At the r2SCAN meta-GGA level, In₂ZnLa in Cmcm, No. 63 shows an electric field gradient (EFG) V_zz at lanthanum nuclei of 2.54 ×10²¹ V/m², a La quadrupolar asymmetry parameter η_Q of 0.35, an absolute value of the nuclear quadrupole coupling constant of lanthanum of 12.7 MHz, a highest-frequency La NQR line of 2.68 MHz, an electric field gradient (EFG) V_zz at zinc nuclei of -1.11 ×10²¹ V/m² and a Zn quadrupolar asymmetry parameter η_Q of 0.86.

At the r2SCAN+rVV10 level, AgCsPSe₃ in P2₁/c, No. 14 shows an electric field gradient (EFG) V_zz at cesium nuclei of 5.98 ×10²¹ V/m², a Cs quadrupolar asymmetry parameter η_Q of 0.86, an absolute value of the nuclear quadrupole coupling constant of cesium of 0.496 MHz, a highest-frequency Cs NQR line of 0.098 MHz, an electric field gradient (EFG) V_zz at silver nuclei of 17.1 ×10²¹ V/m² and an Ag quadrupolar asymmetry parameter η_Q of 0.26.